We ran r²SCAN+rVV10 with HSE06 band edges on a Eu atom occupying a Cd lattice site (Eu_Cd) in CdCON₂H₄Cl₂ in P1̄ (in equilibrium with the phases into which the crystal would decompose) and found that its formation energy with Fermi level in mid gap is 0.65 eV. When the O vacancy (V_O) in powellite (CaMoO₄) (in the growth that favours it most) is calculated with r²SCAN with HSE06 band edges (remark: further charges may be stable), the formation energy with Fermi level in mid gap is 0.84 eV. When a Li-on-Be antisite (Li_Be) in Be1 Li1 P1 in P4/nmm (in the growth that favours it most) is calculated with r²SCAN with HSE06 band edges, the formation energy with Fermi level in mid gap is 0.00 eV. We ran r²SCAN+rVV10 with HSE06 band edges on a Si interstitial (Siᵢ) in molybdenite (MoS₂) in P6₃/mmc (in the growth that favours it most) and found that its formation energy with Fermi level in mid gap is 3.43 eV.